* MgO12V5 (space group P1, no. 1): HSE (remark: the magnetic order is undecided) total spin moment per formula unit 3.00 μB
* CN2U2 (space group P-3m1, no. 164): r²SCAN total spin moment per formula unit 2.0 μB
* copper aluminum ditelluride (space group Pmc2_1, no. 26): r²SCAN+rVV10 total spin moment per formula unit 0.00 μB
* BaRu4Sn6 (space group I-42m, no. 121): r²SCAN+rVV10 total spin moment per formula unit 0.00 μB
* CdMn2SiO6 (space group P-3m1): LDA (remark: not the ground state) total spin moment per formula unit 8.0 μB
* strontium dialuminate (space group C2/c, no. 15): r²SCAN0 total spin moment per formula unit 0.00 μB
* AcON (space group C2/m): r²SCAN total spin moment per formula unit 0.00 μB
* Bi15NbO48Sc16 (space group P1, no. 1): r²SCAN (remark: the magnetic order is undecided) total spin moment per formula unit 2.00 μB
* BCl2O3RbZn2 (space group R32, no. 155): r²SCAN+rVV10 total spin moment per formula unit 0.00 μB
* BiFeO6Pb2 (space group Fm-3m, no. 225): TPSS (remark: not the ground state; doubtful: the k-mesh, or the interpolation on it, may be too coarse) total spin moment per formula unit 2.89 μB
* OScZn (space group P4/mmm, no. 123): r²SCAN (remark: the magnetic order is undecided) total spin moment per formula unit 0.10 μB
* TiFe3Co2 (space group Cmmm): RPBE (remark: doubtful; another spin order may be lower) total spin moment per formula unit 9.40 μB